- beta-lithium metastannate, hole-type charge carriers: r2SCAN + spin-orbit coupling highest power factor normalised by the relaxation time at room temperature 36 ×10¹⁰ W/(m K² s)
- Ba8In2P in C2/m: DFT-r2SCAN C44 3.8 GPa, C55 4.2 GPa, C66 9.7 GPa, C15 -1.7 GPa, C25 2.4 GPa, C35 -0.2 GPa
- Na3La2YS6 in C2/m, #12: DFT-r2SCAN Bader volume averaged over Na sites 9.7 Å3, Bader volume averaged over La sites 21.0 Å3, Bader volume averaged over Y sites 14.7 Å3, Bader volume averaged over S sites 34.9 Å3
- Ba2TeSe in R-3m: r2SCAN + spin-orbit coupling S_undoped(900 K) with DOS scattering -481 uV/K